First-principles data

| crystal | symmetry | theory | result |
|---|---|---|---|
| K4Nb2O23Si8 | P-1, triclinic | r²SCAN | electron m* at 8° relative to [1−10] 12 m₀; electron effective mass at 4° from the c axis 20 m₀ |
| F5Fe2O2 | Imma, orthorhombic | r²SCAN+U | effective mass of electrons along the crystallographic c axis 0.18 m₀ |